Simulation summary

[r2SCAN+rVV10] film of Al(100) (Fm-3m) on Sr2TiO4(001) (I4/mmm): shortest interatomic distance across the interface = 1.82 angstrom, interface dipole Δ = 3.00 eV
[r2SCAN+rVV10] film of Na(111) (Im-3m) on ZrSe2(0001) (P-3m1): shortest interatomic distance across the interface = 2.83 angstrom, interface dipole Δ = -2.58 eV
[r2SCAN+rVV10] film of ErMg(110) (Pm-3m) on SrCaGe(001) (Pnma): shortest interatomic distance across the interface = 2.88 angstrom, interface dipole Δ = 1.75 eV
[r2SCAN+rVV10] Pm-3m RuAl(110) on R-3 Te4O9(0001), fit 2: shortest interatomic distance across the interface = 1.72 angstrom, interface dipole Δ = 0.188 eV
[r2SCAN+rVV10] film of MgB2(10-11) (P6/mmm) on SrS(100) (Fm-3m): shortest interatomic distance across the interface = 2.03 angstrom, interface dipole Δ = 1.46 eV
[r2SCAN+rVV10] film of Sr2Nb5O9(001) (P4/mmm) on Cu2O(110) (Pn-3m): shortest interatomic distance across the interface = 1.78 angstrom
[r2SCAN+rVV10] film of Sn(100) (I4_1/amd) on BiCuS2(001) (Pnma): shortest interatomic distance across the interface = 2.75 angstrom, interface dipole Δ = -0.697 eV
[r2SCAN+rVV10] film of ZrS(001) (P4/nmm) on NdOBr(001) (P4/nmm): shortest interatomic distance across the interface = 3.53 angstrom, interface dipole Δ = 0.03 eV
[r2SCAN+rVV10] film of Cr(100) (Im-3m) on BeO(10-10) (P6_3mc): shortest interatomic distance across the interface = 2.13 angstrom, interface dipole Δ = 0.452 eV
[r2SCAN+rVV10] film of Cu(100) (Fm-3m) on BaSiF6(10-10) (R-3m): shortest interatomic distance across the interface = 2.17 angstrom, interface dipole Δ = 0.507 eV
[r2SCAN+rVV10] film of Re(10-11) (P6_3/mmc) on ZnGeP2(110) (I-42d): shortest interatomic distance across the interface = 2.27 angstrom, interface dipole Δ = 0.361 eV
[r2SCAN+rVV10] film of Ti3InN(100) (Pm-3m) on KMgH3(100) (Pm-3m): shortest interatomic distance across the interface = 1.96 angstrom, interface dipole Δ = 2.04 eV
[r2SCAN+rVV10] P63/mmc Cd(10-10) on P63mc InN(11-20): shortest interatomic distance across the interface = 2.17 angstrom, interface dipole Δ = -0.59 eV
[r2SCAN+rVV10] film of NbAs(001) (I4_1md) on Co2FeAl(100) (Fm-3m), fit 2: shortest interatomic distance across the interface = 2.15 angstrom
[r2SCAN+rVV10] Fd-3m Si(100) on P4/nmm BiOF(001): shortest interatomic distance across the interface = 1.83 angstrom, interface dipole Δ = 1.79 eV
[r2SCAN+rVV10] film of TaN(11-20) (P-62m) on Ti2C(100) (Fd-3m): shortest interatomic distance across the interface = 1.94 angstrom
[r2SCAN+rVV10] film of SmRh(110) (Pm-3m) on Bi2MgO6(110) (P4_2/mnm): shortest interatomic distance across the interface = 2.01 angstrom, interface dipole Δ = -3.08 eV
[r2SCAN+rVV10] Fm-3m HfC(100) on Pmn21 AgCd2GaS4(100), fit 2: shortest interatomic distance across the interface = 2.11 angstrom, interface dipole Δ = -1.17 eV
[r2SCAN+rVV10] film of IrO2(110) (P4_2/mnm) on Sr3Ti2O7(001) (I4/mmm): shortest interatomic distance across the interface = 1.96 angstrom, interface dipole Δ = 3.47 eV
[r2SCAN+rVV10] film of Fe2B(101) (I4/mcm) on HfO2(10-1) (P2_1/c): shortest interatomic distance across the interface = 2.02 angstrom, interface dipole Δ = 0.44 eV
[r2SCAN+rVV10] film of W(100) (Pm-3n) on PbSe(100) (Fm-3m): shortest interatomic distance across the interface = 2.51 angstrom
[r2SCAN+rVV10] film of HfSi2(021) (Cmcm) on AlAs(110) (F-43m): shortest interatomic distance across the interface = 2.30 angstrom, interface dipole Δ = 0.64 eV
[r2SCAN+rVV10] film of NdSe(100) (Fm-3m) on CdSiAs2(110) (I-42d), fit 2: shortest interatomic distance across the interface = 2.91 angstrom, interface dipole Δ = -1.74 eV
[r2SCAN+rVV10] film of LaSn3(110) (Pm-3m) on ZrOS(110) (P2_13): shortest interatomic distance across the interface = 2.40 angstrom, interface dipole Δ = -0.770 eV
[r2SCAN+rVV10] Fm-3m CoSi2(110) on P6/mmm Li3N(10-10): shortest interatomic distance across the interface = 2.06 angstrom, interface dipole Δ = 2.17 eV
[r2SCAN+rVV10] film of Pt2Ge3(100) (Pnma) on NiSi(011) (Pnma): shortest interatomic distance across the interface = 2.26 angstrom, interfacial contact potential = -0.0429 eV
[r2SCAN+rVV10] film of Ag(111) (Fm-3m) on Bi2Te3(0001) (R-3m): shortest interatomic distance across the interface = 2.76 angstrom, interface dipole Δ = 0.221 eV
[r2SCAN+rVV10] film of Sb(01-15) (R-3m) on SrCaSi(001) (Pnma), fit 2: shortest interatomic distance across the interface = 2.57 angstrom, interface dipole Δ = 1.83 eV
[r2SCAN+rVV10] film of Th(100) (Fm-3m) on BAs(110) (F-43m): shortest interatomic distance across the interface = 2.69 angstrom, interface dipole Δ = -1.35 eV
[r2SCAN+rVV10] film of ScAs(100) (Fm-3m) on AgInSe2(103) (I-42d): shortest interatomic distance across the interface = 2.44 angstrom, interface dipole Δ = -1.38 eV
[r2SCAN+rVV10] film of MoSi2(110) (I4/mmm) on ZnSe(110) (F-43m): shortest interatomic distance across the interface = 2.49 angstrom, interface dipole Δ = -0.62 eV
[r2SCAN+rVV10] Pnnm CuSe2(101) on P-4m2 CdZnTe2(001) [zincblende (100)]: shortest interatomic distance across the interface = 2.55 angstrom, interface dipole Δ = 0.102 eV